Calculated properties

Formula  Symmetry  Theory  Remark  Pugh ratio (K/G)  Longitudinal wave velocity [km s⁻¹]  vt [km s⁻¹]  Average sound velocity [km s⁻¹]  Debye temp. [K]  κ_min [W/m·K]
orthorhombic Ga2Pd3La2  Cmcm  r2SCAN  metallic, and in good metals electrons carry most of the heat  5.86  3.72  1.39  1.57  169  0.47
Zr3Co2RhGa3  P-62m  r2SCAN  metallic, and in good metals electrons carry most of the heat  2.26  5.41  2.85  3.19  377  0.97
triclinic W2MnYO8  P-1  r2SCAN+U  -  2.67  5.35  2.67  3.00  388  1.1
NbWFe4  P-3m1  r2SCAN  metallic, and in good metals electrons carry most of the heat  1.94  5.73  3.17  3.53  444  1.2
monoclinic AuLaCaTe3  P2_1/m  r2SCAN+rVV10  -  2.27  3.05  1.61  1.80  169  0.35
tetragonal YLa4S4  I4/m  r2SCAN+rVV10  metallic, and in good metals electrons carry most of the heat  1.95  4.81  2.65  2.96  295  0.63
monoclinic Ga2Ba2SiO7  P2_1  r2SCAN  -  2.19  5.57  2.97  3.31  396  1.0
triclinic C7H7N2NdO8  P-1  r2SCAN+rVV10  -  2.27  4.36  2.30  2.57  356  1.1
hexagonal Al3Zr10Sb3  P-62m  r2SCAN  metallic, and in good metals electrons carry most of the heat  1.77  5.52  3.13  3.48  372  0.84
SrAl2As2  P2/m  r2SCAN  -  1.44  5.33  3.20  3.54  362  0.77
rhombohedral Al6Ga12Mg  R-3  r2SCAN  metallic, and in good metals electrons carry most of the heat  7.61  3.85  1.29  1.46  169  0.54
triclinic C2H6MnO6P2  P-1  r2SCAN+rVV10  -  2.39  6.03  3.13  3.50  494  1.5
tetragonal Ga3ZnAu4Ca2  P-4m2  r2SCAN  metallic, and in good metals electrons carry most of the heat  4.49  3.40  1.41  1.59  174  0.47
trigonal Ga6Nb10N  P-31m  r2SCAN  metallic, and in good metals electrons carry most of the heat  1.66  6.32  3.65  4.05  479  1.2
La5Pb3As  P63/mcm  r2SCAN  metallic, and in good metals electrons carry most of the heat  1.77  3.42  1.94  2.16  199  0.39
monoclinic CaB2S4  P2_1/c  r2SCAN  -  1.81  5.95  3.36  3.73  425  1.0
orthorhombic Ga8Cu3Mg3  Immm  r2SCAN  metallic, and in good metals electrons carry most of the heat  2.14  4.61  2.47  2.76  324  0.83
CaZr4O9  C2/m  r2SCAN  -  2.64  6.66  3.34  3.75  482  1.4
tetragonal Rh5MnMg4  P4/mmm  r2SCAN  metallic, and in good metals electrons carry most of the heat  1.95  5.47  3.02  3.36  410  1.1
monoclinic MnZnSi2O6  C2/c  r2SCAN+U  -  1.77  6.62  3.76  4.18  551  1.5
monoclinic Ga2ZnCu6  C2/m  r2SCAN  metallic, and in good metals electrons carry most of the heat  3.61  4.70  2.12  2.39  307  0.93
monoclinic Ga8Zn2Mg  C2/m  r2SCAN  metallic, and in good metals electrons carry most of the heat  6.87  3.23  1.13  1.28  147  0.46
orthorhombic CuRhZrHf  Amm2  r2SCAN  metallic, and in good metals electrons carry most of the heat  5.46  4.21  1.62  1.83  210  0.61
cubic ZnNiCoTi  F-43m  r2SCAN  metallic, and in good metals electrons carry most of the heat  2.01  6.04  3.31  3.69  475  1.3
Sn5Se7  C2/m  r2SCAN+rVV10  -  1.93  3.18  1.76  1.96  195  0.42
BaCu2Ge2  I4/mmm  r2SCAN  metallic, and in good metals electrons carry most of the heat  1.85  4.14  2.32  2.58  283  0.66
Sc8Si3Te4S  R-3m  r2SCAN  metallic, and in good metals electrons carry most of the heat  1.52  5.58  3.30  3.66  385  0.85
Ca5Sn3F  I4/mcm  r2SCAN  metallic, and in good metals electrons carry most of the heat  1.52  4.52  2.68  2.97  292  0.60
orthorhombic In2RuLa  Cmcm  r2SCAN  metallic, and in good metals electrons carry most of the heat  3.11  3.60  1.71  1.92  200  0.48
WRuPd  Cmcm  r2SCAN  metallic, and in good metals electrons carry most of the heat  3.00  5.23  2.51  2.83  344  0.95
rhombohedral GaInPdSr  R3m  r2SCAN  metallic, and in good metals electrons carry most of the heat  2.15  3.78  2.03  2.26  231  0.51
orthorhombic Mg6La5Ca  Cmmm  r2SCAN  metallic, and in good metals electrons carry most of the heat  1.71  3.81  2.18  2.42  228  0.45